DFT results

- ReCoCu2AuGe (space group C2/m): r2SCAN unit-cell volume (Z = 24) 1981 Å³
- Sr₂ScPd₃Sb₄ (space group P4̄m2, No. 115): r2SCAN volume of the conventional unit cell (Z = 1) 245.2 Å³